DFT results

Task: estimate the BEEF-vdW result for orthorhombic Al4PtRh3 in Pmmm, No. 47 (at a pressure of 1.5 GPa).
Answer: volume 14 Å^3/atom

Q: What does r²SCAN give for a (101) slab of orthorhombic AlY2 in Pnma, No. 62 (top layer Al, then Y and 2 Y)?
A: The surface energy per unit area is 1.2 J m-2.

Q: What does HSE06 with spin–orbit coupling give for n-type conduction in tetragonal ordered Mg0.5Hg0.5SiAs2 in I-4, No. 82?
A: The highest power factor normalised by the relaxation time at 300 K is 4.3 ×10¹⁰ W/(m K² s), the highest power factor normalised by the relaxation time at 600 K is 19 ×10¹⁰ W/(m K² s) and the highest power factor normalised by the relaxation time at 900 K is 43 ×10¹⁰ W/(m K² s).

Task: estimate the r2SCAN+rVV10 result for orthorhombic AlBaAs2 in Immm, No. 71.
Answer: average imaginary part of the interband relative permittivity (800–2500 nm) 8.1

Task: estimate the r2SCAN+rVV10 result for orthorhombic C6ON2S4F in Cmc2_1, No. 36.
Answer: C–O nearest-neighbor distance 1.24 Å, C–N nearest-neighbor distance 1.32 Å, C–F nearest-neighbor distance 1.35 Å, nearest-neighbour C–C distance 1.38 Å, N–S nearest-neighbor distance 1.61 Å and C–S nearest-neighbor distance 1.72 Å

Q: What does r2SCAN+U+rVV10 give for monoclinic TiLiI4 in P2/m, No. 10?
A: The Ti–I nearest-neighbor distance is 2.78 Å and the Li–I nearest-neighbor distance is 2.91 Å.

Task: estimate the r2SCAN+rVV10 result for Si (100) grown on KN3 (001).
Answer: ideal work of separation 0.82 J m-2, shortest nearest-neighbour distance across the interface 1.76 Å and interface dipole 0.40 eV

Task: estimate the r²SCAN result for orthorhombic Zr2MgSc in Pmm2, No. 25.
Answer: real permittivity ε′ at 633 nm -6.0 and ε2 at 633 nm 18

Q: What does r²SCAN give for orthorhombic MgLaGe in Pnma, No. 62?
A: The absolute value of the nuclear quadrupole coupling constant of magnesium is 3.22 MHz, the highest Mg NQR frequency is 0.914 MHz, the Vzz at the Ge nucleus is 8.26 ×10²¹ V/m², the asymmetry parameter of the electric field gradient at Ge is 0.04, the absolute value of the nuclear quadrupole coupling constant of germanium is 39.2 MHz and the highest Ge NQR frequency is 6.53 MHz.

Task: estimate the r²SCAN result for orthorhombic ordered Hf0.5Ti0.5O2 in P2_12_12, No. 18.
Answer: electron polaron level depth (E_CBM − ε_pol) 1.26 eV and electron self-trapping energy 0.48 eV

Task: estimate the r²SCAN result for orthorhombic uranyl oxide (UO3) in Pnma, No. 62.
Answer: heat of formation -3.2 eV atom⁻¹
In the lab, UO3 (orthorhombic) shows a formation enthalpy of -1223.8 kJ/mol (298 K).

Q: What does r²SCAN give for an isolated P solute atom in rhombohedral Zn7Nb6 in R-3m, No. 166 (remark: it replaces Zn)?
A: The enthalpy of solution at saturation is 1.36 eV and the volume difference relative to the pure host is -2.3 Å³ per solute atom.

Task: estimate the r2SCAN+rVV10 result for rhombohedral SnInTe in R-3m, No. 166 (remark: without LO-TO splitting).
Answer: maximum zone-center phonon frequency (no LO-TO splitting) 203 cm-1

Task: estimate the r²SCAN result for tetragonal ordered LaPt2Sb0.5As1.5 in P-4m2, No. 115.
Answer: average imaginary part of the interband relative permittivity (800–2500 nm) 32

Task: estimate the r2SCAN+rVV10 result for a self-localized electron in monoclinic rhenium(III) iodide (ReI3) in P2_1/m, No. 11 (remark: no self-trapped carrier was found).
Answer: polaron self-trapping energy 0.00 eV

Task: estimate the r²SCAN result for tetragonal Zn3AuAg4Ba2 in P-4m2, No. 115.
Answer: small-sphere absorption in water over the 400–700 nm range 26 μm²/μm³ and small-sphere absorption in water over the 700–1350 nm range 5.2 μm²/μm³

Q: What does GGA-PBEsol give for TbTe in Fm-3m?
A: The crystallographic density Dx is 8.44 g/cm3, the decomposition energy ΔEd (compound minus competing phases) is 37 meV atom⁻¹ and the D(EF) is 0.55 per eV per atom.

Task: estimate the r²SCAN result for monoclinic dibarium trisilicate (Ba2Si3O8) in P2_1, No. 4.
Answer: bulk modulus K 63 GPa

Task: estimate the DD-RSH-CAM result for monoclinic ordered Rb0.5K0.5SbS2 in C2, No. 5 (+0.8% equibiaxial strain in (001)).
Answer: calculated lowest direct band-gap energy E_dir 3.128 eV

Task: estimate the r²SCAN result for monoclinic Ta5MgC6 in C2/m, No. 12.
Answer: electronic DOS at the Fermi energy 0.22 per eV per atom

Q: What does rVV10 give for orthorhombic La2NaO3H in Immm, No. 71 (remark: doubtful: it includes the strain energy of another functional's geometry)?
A: The heat of formation is -2.5 eV atom⁻¹.

Task: estimate the r2SCAN+rVV10 result for orthorhombic GaSbSe in Pnma, No. 62.
Answer: shear modulus of elasticity 24 GPa and elastic modulus (E) 58 GPa

Q: What does r2SCAN+rVV10 give for the (11-20) surface of Bi3InS6 in R3m?
A: The surface energy per unit area is 0.6 J m-2.

Q: What does r2SCAN+rVV10 give for TiRe (110) grown on NiGe (101)?
A: The ideal work of separation is 4.03 J m-2, the shortest nearest-neighbour distance across the interface is 2.46 Å and the contact potential Vc is -0.215 eV.